crystal	space group	functional	result
Ca2LaZn3	Cmmm	DFT (r2SCAN)	5d-projected electron count per La site in the occupied bands 3.1; lanthanum 5d band centre (filled states only, Fermi level at zero) -1.60 eV; 4f-projected electron count per La site in the occupied bands 0.2; lanthanum 4f band centre (filled states only, Fermi level at zero) -0.83 eV; 3d-projected electron count per Zn site in the occupied bands 10; zinc 3d band centre (filled states only, Fermi level at zero) -7.21 eV
KNaZnTe2	C2/c	r²SCAN+rVV10	5p-projected electron count per Te site in the occupied bands 5.2; tellurium 5p band centre (filled states only, valence band top at zero) -1.48 eV
NaAlW2O8	C2/c	DFT (r2SCAN)	3p-projected electron count per Al site in the occupied bands 0.6; aluminum 3p band centre (filled states only, valence band top at zero) -4.38 eV; 5d-projected electron count per W site in the occupied bands 3.2; tungsten 5d band centre (filled states only, valence band top at zero) -3.56 eV; 2p-projected electron count per O site in the occupied bands 4.9; oxygen 2p band centre (filled states only, valence band top at zero) -2.06 eV
GaRu5W2B2	P4/mbm, no. 127	DFT (r2SCAN)	4p-projected electron count per Ga site in the occupied bands 2.2; gallium 4p band centre (filled states only, Fermi level at zero) -4.13 eV; 2p-projected electron count per B site in the occupied bands 2.4; boron 2p band centre (filled states only, Fermi level at zero) -5.08 eV
VSc2ZnO6	P1, no. 1	r²SCAN+U	3d-projected electron count per Zn site in the occupied bands 9.9; zinc 3d band centre (filled states only, valence band top at zero) -5.68 eV; 3d-projected electron count per Sc site in the occupied bands 1.2; scandium 3d band centre (filled states only, valence band top at zero) -4.08 eV; 3d-projected electron count per V site in the occupied bands 2.9; vanadium 3d band centre (filled states only, valence band top at zero) -3.52 eV
WTa2Si6	C222, no. 21	DFT (r2SCAN)	5d-projected electron count per Ta site in the occupied bands 4.5; tantalum 5d band centre (filled states only, Fermi level at zero) -3.29 eV; 5d-projected electron count per W site in the occupied bands 5.4; tungsten 5d band centre (filled states only, Fermi level at zero) -3.41 eV; 3p-projected electron count per Si site in the occupied bands 2.7; silicon 3p band centre (filled states only, Fermi level at zero) -4.94 eV
Rh3MgLa2As4	P-4m2, no. 115	DFT (r2SCAN)	4s-projected electron count per As site in the occupied bands 1.6; arsenic 4s band centre (filled states only, Fermi level at zero) -11.64 eV; 4p-projected electron count per As site in the occupied bands 3.6; arsenic 4p band centre (filled states only, Fermi level at zero) -3.88 eV
Cd3Zn3B4O12	R3, no. 146	DFT (r2SCAN)	2p-projected electron count per O site in the occupied bands 5.1; oxygen 2p band centre (filled states only, valence band top at zero) -3.12 eV
C6H6N4O3Pb	P21/c, no. 14	r²SCAN+rVV10	2p-projected electron count per O site in the occupied bands 4.8; oxygen 2p band centre (filled states only, valence band top at zero) -4.10 eV; 2p-projected electron count per N site in the occupied bands 3.3; nitrogen 2p band centre (filled states only, valence band top at zero) -4.54 eV; 1s-projected electron count per H site in the occupied bands 0.6; hydrogen 1s band centre (filled states only, valence band top at zero) -6.69 eV
C8H10N6O2	P21/c, no. 14	r²SCAN+rVV10	2p-projected electron count per C site in the occupied bands 2.6; carbon 2p band centre (filled states only, valence band top at zero) -5.73 eV; 1s-projected electron count per H site in the occupied bands 0.7; hydrogen 1s band centre (filled states only, valence band top at zero) -5.86 eV; 2p-projected electron count per O site in the occupied bands 4.7; oxygen 2p band centre (filled states only, valence band top at zero) -3.02 eV
Ti2HfSe6	P-31m, no. 162	r²SCAN+rVV10	5d-projected electron count per Hf site in the occupied bands 2.7; 3d-projected electron count per Ti site in the occupied bands 2.6; titanium 3d band centre (filled states only, Fermi level at zero) -3.06 eV; 4p-projected electron count per Se site in the occupied bands 4.5; selenium 4p band centre (filled states only, Fermi level at zero) -3.01 eV
MnGeF6	Fm-3m, no. 225	r²SCAN+U	2p-projected electron count per F site in the occupied bands 5.6; fluorine 2p band centre (filled states only, valence band top at zero) -4.22 eV